Calculated properties

At the SevenNet-l3i5 (machine-learned potential) level, CuNi2Ta [I-4m2] shows a volume of 12.7 Å³/atom. According to r²SCAN+rVV10, AcS4Tl5 [C2/m] has an energy above the hull (EAH) of 35 meV per atom, a cohesive energy (E_coh) of 3.71 eV atom⁻¹, a mass density of 7.62 g/cm3 and an E_form (SOC) of -0.862 eV atom⁻¹. According to r²SCAN, Al4Ni5Zr [P4/mmm] has a Zr 4d orbital occupancy per atom of 3.2, a mean energy of the filled zirconium 4d states measured from the Fermi level of -2.27 eV, a Ni 3d orbital occupancy per atom of 8.9, a mean energy of the filled nickel 3d states measured from the Fermi level of -2.36 eV, an Al 3p orbital occupancy per atom of 2.4 and a mean energy of the filled aluminum 3p states measured from the Fermi level of -4.46 eV. At the r²SCAN+rVV10 level, SrBr2 [P4/n] shows an ab-plane effective electron mass of 0.55 m0 and an electron effective mass along c of 0.54 m0.